Compound, Space group, Functional, Result
Ag2Cl, P-3m1, PET-OMat-S (machine-learned potential), volume of the unit cell 60.13 Å³; number of atoms in the cell 3
Hf4Ta3, #139, PBEsol, cell volume 276.0 Å³; number of atoms in the cell 14
SnInSb2, #166, PET-OMat-S (machine-learned potential), "unit cell volume (hexagonal axes, 12 atoms) 348.8 Å³"
HfN, #194, PBE, unit cell volume (4 atoms) 47.13 Å³
C8H6N4, P-1, r2SCAN+rVV10, unit cell volume (72 atoms) 711.4 Å³
AlTeBr3Cl4, #146, r2SCAN+D4, "unit-cell volume (hexagonal axes, 27 atoms) 1029 Å³"
CsTh2P3, P-3m1, r2SCAN+rVV10, unit cell volume (Z = 1) 183.9 Å³
Sn2GePb2, #160, PBE, "unit cell volume (hexagonal axes, Z = 6) 1106 Å³"
ZnSnSe2, #123, PBE, unit cell volume (Z = 1) 87.24 Å³
Ge2Sn2S3Te, #8, PBEsol, volume of the conventional unit cell (16 atoms) 374.6 Å³
orthorhombic Ca3AsN, -, HSE06, cell volume 428.2 Å³; number of formula units Z 4
VNaKO3, #15, r2SCAN+U, cell volume V 331.2 Å³; number of formula units Z 4; volume per atom 13.80 Å³